Calculated properties

Formula, Symmetry, Functional, Result
BaAgP, #194, PET-OMAD-S (machine-learned potential), lowest optical phonon at the zone centre (negative if imaginary) 68.05 cm⁻¹; mean linear thermal expansion coefficient at 300 K 16.55 10⁻⁶/K; thermal expansion coefficient across the c axis at 300 K 7.517 10⁻⁶/K; thermal expansion coefficient along the c axis at 300 K 34.61 10⁻⁶/K; mean Grüneisen parameter at 300 K 1.618; heat capacity at constant pressure at 300 K 73.74 J/(mol K)
Nb19Ge5, #47, "r2SCAN, harmonic, at constant volume", harmonic heat capacity at 298 K by r2SCAN 569 J/(mol K)
HfPtZn2, #63, r²SCAN, energy above hull 18 meV/atom; cohesive energy 4.42 eV/atom; states at Fermi level 0.28 per eV per atom; unenhanced Sommerfeld coefficient 2.64 mJ/(mol K²); density 12.94 g/cm³; formation energy with spin-orbit coupling -0.671 eV/atom
Zr2SiGeO8, #119, PET-OMAD-S (machine-learned potential), mean linear thermal expansion coefficient at 300 K 3.003 10⁻⁶/K; mean Grüneisen parameter at 300 K 0.704; heat capacity at constant pressure at 300 K 212.2 J/(mol K); entropy at 298.15 K 193.3 J/(mol K)
V3Co2SiO, #227, "a learned potential, quasi-harmonic to first order, at constant pressure, without any electrons' part, on a structure that the potential relaxed and DFT didn't", heat capacity at constant pressure at 300 K by a learned potential 151.9 J/(mol K)
Ti2GeSi3, #59, r²SCAN, vibrational entropy (50 K) 4.2 J/(mol K); vibrational entropy (100 K) 25.8 J/(mol K); vibrational entropy (200 K) 84.0 J/(mol K); vibrational entropy (298 K) 132.6 J/(mol K); vibrational entropy (600 K) 229.2 J/(mol K); vibrational entropy (1000 K) 304.2 J/(mol K)
TiVMn2, #225, r²SCAN, energy above hull 22 meV/atom; cohesive energy 4.11 eV/atom; states at Fermi level 0.66 per eV per atom; unenhanced Sommerfeld coefficient 6.20 mJ/(mol K²); density 6.64 g/cm³
Nb2NiSe4S2, C2/m, r2SCAN+rVV10, energy above hull 40 meV/atom; cohesive energy 4.77 eV/atom; states at Fermi level 0.21 per eV per atom; unenhanced Sommerfeld coefficient 4.41 mJ/(mol K²); density 5.47 g/cm³
Rh3Co4Ru, #8, PBEsol+DMFT, electronic heat capacity coefficient γ 59.480 mJ/(mol K²)
NbNi4Zn, #216, r²SCAN, energy above hull 74 meV/atom; cohesive energy 4.62 eV/atom; states at Fermi level 0.72 per eV per atom; unenhanced Sommerfeld coefficient 10.14 mJ/(mol K²); density 9.01 g/cm³
V3Ni4Pt4, #71, r²SCAN, energy above hull 51 meV/atom; cohesive energy 5.43 eV/atom; states at Fermi level 1.00 per eV per atom; unenhanced Sommerfeld coefficient 25.9 mJ/(mol K²); density 13.68 g/cm³; formation energy with spin-orbit coupling -0.397 eV/atom
La8In3, #12, r²SCAN, energy above hull 33 meV/atom; cohesive energy 3.90 eV/atom; states at Fermi level 1.00 per eV per atom; unenhanced Sommerfeld coefficient 26.0 mJ/(mol K²); density 6.75 g/cm³
V2Se, #129, PBEsol+DMFT, electronic heat capacity coefficient γ 7.137 mJ/(mol K²)
Rb2ReS4, #62, r2SCAN+rVV10, energy above hull 11 meV/atom; cohesive energy 4.08 eV/atom; states at Fermi level 0.43 per eV per atom; unenhanced Sommerfeld coefficient 7.07 mJ/(mol K²); density 3.98 g/cm³; formation energy with spin-orbit coupling -0.937 eV/atom
LaYIrPd, #216, r²SCAN, energy above hull 91 meV/atom; cohesive energy 5.62 eV/atom; states at Fermi level 0.56 per eV per atom; unenhanced Sommerfeld coefficient 5.24 mJ/(mol K²); density 9.86 g/cm³; formation energy with spin-orbit coupling -0.781 eV/atom
Sc6InAl5, #71, r²SCAN, energy above hull 27 meV/atom; cohesive energy 4.17 eV/atom; states at Fermi level 0.38 per eV per atom; unenhanced Sommerfeld coefficient 10.8 mJ/(mol K²); density 3.65 g/cm³
Zr3PdZn2, #99, r²SCAN, energy above hull 54 meV/atom; cohesive energy 4.41 eV/atom; states at Fermi level 0.69 per eV per atom; unenhanced Sommerfeld coefficient 9.84 mJ/(mol K²); density 7.59 g/cm³
Sc2Ru5P3, #36, r²SCAN, energy above hull 76 meV/atom; cohesive energy 5.84 eV/atom; states at Fermi level 0.42 per eV per atom; unenhanced Sommerfeld coefficient 9.9 mJ/(mol K²); density 8.08 g/cm³
CoPd2Au, #166, r²SCAN, energy above hull 78 meV/atom; cohesive energy 4.07 eV/atom; states at Fermi level 0.81 per eV per atom; unenhanced Sommerfeld coefficient 7.64 mJ/(mol K²); density 13.14 g/cm³; formation energy with spin-orbit coupling 0.010 eV/atom
Mg4IrBi, C2/c, r²SCAN, energy above hull 71 meV/atom; cohesive energy 2.98 eV/atom; states at Fermi level 0.38 per eV per atom; unenhanced Sommerfeld coefficient 5.34 mJ/(mol K²); density 5.63 g/cm³; formation energy with spin-orbit coupling -0.258 eV/atom
Pt2Nb2MoWS12, #5, PBEsol+DMFT, electronic heat capacity coefficient γ 17.37 mJ/(mol K²)
CaEuTi2N4, Pmm2, r²SCAN, energy above hull 3 meV/atom; cohesive energy 5.74 eV/atom; states at Fermi level 0.20 per eV per atom; unenhanced Sommerfeld coefficient 3.84 mJ/(mol K²); density 5.24 g/cm³
Sc6Zn5Al, #65, r²SCAN, energy above hull 1 meV/atom; cohesive energy 3.35 eV/atom; states at Fermi level 0.74 per eV per atom; unenhanced Sommerfeld coefficient 21.0 mJ/(mol K²); density 4.63 g/cm³
ScZrC, P21/c, r²SCAN, energy above hull 50 meV/atom; cohesive energy 6.42 eV/atom; states at Fermi level 0.68 per eV per atom; unenhanced Sommerfeld coefficient 4.80 mJ/(mol K²); density 4.70 g/cm³